First-principles data

## La3NiSn7 in Amm2, #38
r2SCAN meta-GGA results
E_form: -0.66 eV atom⁻¹

## CrFe5Ni6 in C2/m, #12, (100) face, slab thickness = 12.1 Å
PET-OMat-S (machine-learned potential) results
E_surf: 2.15 J m⁻²

## Al2Cd3O12Si3 garnet
r2SCAN meta-GGA results
EFG Vzz (Si): -1.23 ×10²¹ V/m²
asymmetry parameter η of the Si EFG tensor: 0.00
EFG Vzz (O): 6.17 ×10²¹ V/m²
asymmetry parameter η of the O EFG tensor: 0.21
magnitude of the O quadrupole coupling constant: 3.82 MHz
highest ν_NQR(O): 1.13 MHz

## Na6Sb4Tl in C2/c, #15
r²SCAN+rVV10 results
solar absorptivity of the opaque material: 57 %
visible light transmittance of a 10 nm film: 35 %
spectral extent of optical hyperbolicity: 0.00 eV
mean ε2 over 800–2500 nm (interband only, no Drude term): 16

## Ba4GdO12Pt3 in C2/m, #12
r2SCAN meta-GGA results
average QTAIM charge of Ba: 1.62 e
average QTAIM charge of Gd: 2.11 e
average QTAIM charge of Pt: 1.58 e
average QTAIM charge of O: -1.11 e

## Ge2Ir2La4Sn3 in C2/m, #12
r2SCAN meta-GGA results
E_form: -0.85 eV atom⁻¹

## NaCl-type baria
HSE06 hybrid DFT results
calculated minimum direct band gap: 3.32 eV
calculated band gap in the presence of spin-orbit coupling: 3.28 eV
measured: smallest direct gap = 3.98 eV (NaCl type, single crystal, 2 K, direct gap at X point), band gap = 3.9 eV

## GaLa2Ni2 in Cmmm, #65
r2SCAN meta-GGA results
Fermi-level DOS projected onto La 5d orbitals (per eV per La atom): 0.61
Fermi-level DOS projected onto La 4f orbitals (per eV per La atom): 0.085
Fermi-level DOS projected onto Ni 3d orbitals (per eV per Ni atom): 0.35
Fermi-level DOS projected onto Ga 4s orbitals (per eV per Ga atom): 0.036
Fermi-level DOS projected onto Ga 4p orbitals (per eV per Ga atom): 0.52

## Cs2Li2P2Se6 in C2/m, start: r²SCAN
GW (G0W0 from r²SCAN) results
calculated band gap: 3.39 eV

## NbTaW4 in P-3m1, #164
r2SCAN meta-GGA results
remark: metallic, and in good metals electrons carry most of the heat
electronic thermal conductivity from the Wiedemann–Franz law at 300 K: 180 W m-1 K-1
Pugh ratio (K/G): 2.49
longitudinal wave speed cL: 4.98 km s⁻¹
sound velocity vT (shear mode): 2.55 km s⁻¹
average sound velocity: 2.85 km s⁻¹
θD: 334 K
minimum lattice thermal conductivity: 0.87 W m-1 K-1

## EuIO4Sc2 in P4/mmm, #123
MACE-MPA-0 (machine-learned potential) results
E_form: -2.97 eV atom⁻¹

## O5STe in P-1, #2, n-type carriers
r²SCAN + spin-orbit coupling results
remark: The electrons are so heavy that they may hop rather than move in bands, which the calculation assumes
maximum S²σ/τ at 300 K: 3.6 ×10¹⁰ W/(m K² s)
maximum S²σ/τ at 600 K: 3.3 ×10¹⁰ W/(m K² s)
maximum S²σ/τ at 900 K: 3.0 ×10¹⁰ W/(m K² s)